- TaMnSe4 (P2/m, #10): r²SCAN+rVV10 dNN(Mn–Se) 2.55 Å, dNN(Ta–Se) 2.55 Å